First-principles data

Cu$_{3}$Ga$_{2}$Ge$_{5}$Ni$_{8}$Zn (space group P1, #1) by DFT-r2SCAN => V/N 13.1 Å3/atom